{"compound": "Ba4SnS5", "space_group": "I4", "system": "Ba migration by the vacancy mechanism, charge: 2, path: the easiest that leads in all three directions", "method": "r²SCAN+rVV10 on a learned potential's paths", "migration barrier in all three directions [eV]": 1.27}
{"compound": "A15 AlMo3", "system": "molybdenum vacancy (V_Mo) diffusion, path: the easiest that leads in all three directions", "method": "r²SCAN on a learned potential's paths", "migration barrier in all three directions [eV]": 3.44}
{"compound": "Zr5CSb3", "space_group": "P63/mcm", "system": "zirconium vacancy (V_Zr) diffusion, path: the easiest that leads in all three directions", "method": "r²SCAN on a learned potential's paths", "migration barrier in all three directions [eV]": 4.91}